First-principles data

* Pr-Au-Pb compound PrAuPb [P63mc]: HSE06 hybrid DFT (remark: another spin order may be lower) net magnetic moment per formula unit 2.03 μB
* silver titanium sulfide AgTi6S12 [C2/m]: r2SCAN meta-GGA total spin moment per formula unit 0.00 μB
* lithium lanthanum arsenide Li12La3As7 [P1]: r2SCAN meta-GGA total magnetic moment per formula unit 0.00 μB
* cesium gallium aluminum telluride Cs5Ga2Al3Te10 [I4/mcm]: r2SCAN+rVV10 magnetic moment 0.00 μB/formula unit
* hafnium aluminum boride Hf5Al3B [P63/mcm]: r2SCAN meta-GGA net magnetic moment 0.00 μB per formula unit
* sodium indium neptunium bromide NaInNpBr6 [P-31c]: r2SCAN+rVV10 net magnetic moment per formula unit 3.00 μB
* cubic Zr2C: DFT (PBE) magnetic moment 0.00 μB per formula unit
* magnesium iridium hydride Mg2IrH2 [I4/mmm]: r2SCAN meta-GGA magnetic moment per formula unit 0.00 μB
* Cu3Zn4 [I-43m]: r2SCAN meta-GGA magnetic moment per formula unit 0.00 μB
* Y4P2Cl3 [P-3m1]: vdW-DF-cx total spin moment per formula unit 0.00 μB
* pyrite-type CoPS: DFT (PBE) net moment 0.00 μB per formula unit
* V2MoS4Se2 [P3m1]: r2SCAN+rVV10 (remark: other calculations of this phase find no net moment) net magnetic moment 1.95 μB/formula unit
* Zr-Co-Cu-Zn compound ZrCoCuZn [F-43m]: rSCAN (remark: another spin order may be lower) net magnetic moment per formula unit 1.66 μB
* CoNi2GeAs [Pnma]: r2SCAN meta-GGA net moment per formula unit 0.00 μB
* Li2SnO3 [C2/c]: r2SCAN meta-GGA total magnetic moment 0.00 μB/formula unit
* nickel aluminum silicide Ni2Al2Si [P2/m]: r2SCAN meta-GGA total magnetic moment per formula unit 0.00 μB